1. BaAg2GeS4 (I-42m): r²SCAN+SOC σ/τ at zero doping and T = 600 K 0.00011 ×10¹⁸ per Ω m s, σ/τ at zero doping and T = 900 K 0.0059 ×10¹⁸ per Ω m s
2. orthorhombic Ag5PS4Te2 (Amm2): HSE06+SOC relaxation-time-normalized electrical conductivity of the undoped crystal parallel to the c axis at 300 K 3.9 ×10¹⁸ per Ω m s, relaxation-time-normalized electrical conductivity of the undoped crystal parallel to the c axis at 600 K 33 ×10¹⁸ per Ω m s, relaxation-time-normalized electrical conductivity of the undoped crystal parallel to the c axis at 900 K 73 ×10¹⁸ per Ω m s
3. Ca2ZnBi2 (Cmc21): r²SCAN+SOC (remark: The undoped crystal's own electrons and holes change the coefficient by 10 μV/K or more up to 10¹⁹ per cm³ at 300 K, up to 10²⁰ at 600 K and up to 10²⁰ at 900 K, and the second set's often at heavier doping and lower temperature too. Those values, of which some even have their sign reversed, hang on the overlap, and on giving electrons and holes the same relaxation time. r2SCAN can close a real gap. HSE06 gives these bands no gap) σ/τ at zero doping and T = 300 K 5.7 ×10¹⁸ per Ω m s, σ/τ at zero doping and T = 600 K 7.2 ×10¹⁸ per Ω m s, σ/τ at zero doping and T = 900 K 9.4 ×10¹⁸ per Ω m s
4. TiRhAs (F-43m): r²SCAN+SOC (remark: The undoped crystal's own electrons and holes change the coefficient by 10 μV/K or more up to 10¹⁸ per cm³ at 900 K, and the second set's often at heavier doping and lower temperature too. Those values hang on the gap, and on giving electrons and holes the same relaxation time. r2SCAN usually makes a gap too narrow. HSE06 gives these bands a gap of 1.59 eV) σ/τ at zero doping and T = 600 K 0.00064 ×10¹⁸ per Ω m s, σ/τ at zero doping and T = 900 K 0.033 ×10¹⁸ per Ω m s
5. triclinic Ag2AsCuO4 (P1): HSE06+SOC σ/τ at zero doping and T = 600 K 0.00028 ×10¹⁸ per Ω m s, σ/τ at zero doping and T = 900 K 0.016 ×10¹⁸ per Ω m s
6. orthorhombic Ag2BFO2 (Cmcm): r²SCAN+SOC intrinsic a-axis conductivity normalised by the relaxation time τ at 900 K 0.00088 ×10¹⁸ per Ω m s, b-axis electrical conductivity per relaxation time σ/τ of the undoped material at 900 K 0.00095 ×10¹⁸ per Ω m s, relaxation-time-normalized electrical conductivity of the undoped crystal parallel to the c axis at 900 K 0.00050 ×10¹⁸ per Ω m s
7. hexagonal InMgSm (P-62m): r²SCAN+SOC (remark: The undoped crystal's own electrons and holes change the coefficient by 10 μV/K or more up to 10²⁰ per cm³ at 300 K, up to 10²¹ at 600 K and up to 10²¹ at 900 K, and the second set's often at heavier doping and lower temperature too. Those values, of which some even have their sign reversed, hang on the overlap, and on giving electrons and holes the same relaxation time. r2SCAN can close a real gap. In the DFT code and without spin-orbit coupling, HSE06 gives these bands no gap) intrinsic a-axis conductivity normalised by the relaxation time τ at 300 K 23 ×10¹⁸ per Ω m s, intrinsic a-axis conductivity normalised by the relaxation time τ at 600 K 24 ×10¹⁸ per Ω m s, intrinsic a-axis conductivity normalised by the relaxation time τ at 900 K 27 ×10¹⁸ per Ω m s, relaxation-time-normalized electrical conductivity of the undoped crystal parallel to the c axis at 300 K 78 ×10¹⁸ per Ω m s, relaxation-time-normalized electrical conductivity of the undoped crystal parallel to the c axis at 600 K 76 ×10¹⁸ per Ω m s, relaxation-time-normalized electrical conductivity of the undoped crystal parallel to the c axis at 900 K 79 ×10¹⁸ per Ω m s
8. monoclinic Bi4S5Se (C2/m): r²SCAN+SOC (remark: The undoped crystal's own electrons and holes change the coefficient by 10 μV/K or more up to 10¹⁸ per cm³ at 300 K, up to 10²⁰ at 600 K and up to 10²⁰ at 900 K, and the second set's often at heavier doping and lower temperature too. Those values, of which some even have their sign reversed, hang on the gap, and on giving electrons and holes the same relaxation time. r2SCAN usually makes a gap too narrow. HSE06 gives these bands a gap of 0.44 eV) smallest principal value of intrinsic σ/τ at 300 K 0.0053 ×10¹⁸ per Ω m s, smallest principal value of intrinsic σ/τ at 600 K 0.14 ×10¹⁸ per Ω m s, smallest principal value of intrinsic σ/τ at 900 K 0.54 ×10¹⁸ per Ω m s
9. rhombohedral P2Se6Te (R3): r²SCAN+SOC (remark: The undoped crystal's own electrons and holes change the coefficient by 10 μV/K or more up to 10¹⁸ per cm³ at 900 K, and the second set's often at heavier doping and lower temperature too. Those values hang on the gap, and on giving electrons and holes the same relaxation time. r2SCAN usually makes a gap too narrow. HSE06 gives these bands a gap of 1.58 eV) σ/τ at zero doping and T = 600 K 4.1e-05 ×10¹⁸ per Ω m s, σ/τ at zero doping and T = 900 K 0.0043 ×10¹⁸ per Ω m s
10. monoclinic In2SeTe2 (Cc): HSE06+SOC σ/τ at zero doping and T = 900 K 0.00036 ×10¹⁸ per Ω m s
11. orthorhombic CaCuSeTe2Y (Cmcm): r²SCAN+SOC (remark: The undoped crystal's own electrons and holes change the coefficient by 10 μV/K or more up to 10¹⁹ per cm³ at 900 K, and the second set's often at heavier doping and lower temperature too. Those values hang on the gap, and on giving electrons and holes the same relaxation time. r2SCAN usually makes a gap too narrow. HSE06 gives these bands a gap of 1.01 eV) intrinsic a-axis conductivity normalised by the relaxation time τ at 600 K 0.0061 ×10¹⁸ per Ω m s, intrinsic a-axis conductivity normalised by the relaxation time τ at 900 K 0.11 ×10¹⁸ per Ω m s, b-axis electrical conductivity per relaxation time σ/τ of the undoped material at 600 K 0.0033 ×10¹⁸ per Ω m s, b-axis electrical conductivity per relaxation time σ/τ of the undoped material at 900 K 0.059 ×10¹⁸ per Ω m s, relaxation-time-normalized electrical conductivity of the undoped crystal parallel to the c axis at 600 K 0.0033 ×10¹⁸ per Ω m s, relaxation-time-normalized electrical conductivity of the undoped crystal parallel to the c axis at 900 K 0.048 ×10¹⁸ per Ω m s
12. rhombohedral indium(II) sulfide (R3m): HSE06+SOC σ/τ at zero doping and T = 900 K 0.00015 ×10¹⁸ per Ω m s
13. 2H-LiNbS2: r²SCAN+SOC (remark: The undoped crystal's own electrons and holes change the coefficient by 10 μV/K or more up to 10¹⁸ per cm³ at 900 K, and the second set's often at heavier doping and lower temperature too. Those values hang on the gap, and on giving electrons and holes the same relaxation time. r2SCAN usually makes a gap too narrow. HSE06 gives these bands a gap of 1.14 eV) intrinsic a-axis conductivity normalised by the relaxation time τ at 600 K 0.0026 ×10¹⁸ per Ω m s, intrinsic a-axis conductivity normalised by the relaxation time τ at 900 K 0.067 ×10¹⁸ per Ω m s, relaxation-time-normalized electrical conductivity of the undoped crystal parallel to the c axis at 600 K 0.0030 ×10¹⁸ per Ω m s, relaxation-time-normalized electrical conductivity of the undoped crystal parallel to the c axis at 900 K 0.075 ×10¹⁸ per Ω m s
14. Y2Se3 (Fddd): r²SCAN+SOC intrinsic a-axis conductivity normalised by the relaxation time τ at 900 K 0.00065 ×10¹⁸ per Ω m s, b-axis electrical conductivity per relaxation time σ/τ of the undoped material at 900 K 0.00070 ×10¹⁸ per Ω m s, relaxation-time-normalized electrical conductivity of the undoped crystal parallel to the c axis at 900 K 0.00057 ×10¹⁸ per Ω m s
15. orthorhombic NiSiTe (Pca21): HSE06+SOC relaxation-time-normalized electrical conductivity of the undoped crystal parallel to the c axis at 300 K 38 ×10¹⁸ per Ω m s, relaxation-time-normalized electrical conductivity of the undoped crystal parallel to the c axis at 600 K 43 ×10¹⁸ per Ω m s, relaxation-time-normalized electrical conductivity of the undoped crystal parallel to the c axis at 900 K 50 ×10¹⁸ per Ω m s
16. stannite Cu2HgGeS4 (I-42m): r²SCAN+SOC (remark: The undoped crystal's own electrons and holes change the coefficient by 10 μV/K or more up to 10¹⁹ per cm³ at 600 K and up to 10²⁰ at 900 K, and the second set's often at heavier doping and lower temperature too. Those values, of which some even have their sign reversed, hang on the gap, and on giving electrons and holes the same relaxation time. r2SCAN usually makes a gap too narrow. HSE06 gives these bands a gap of 1.09 eV) σ/τ at zero doping and T = 300 K 0.0051 ×10¹⁸ per Ω m s, σ/τ at zero doping and T = 600 K 0.25 ×10¹⁸ per Ω m s, σ/τ at zero doping and T = 900 K 1.1 ×10¹⁸ per Ω m s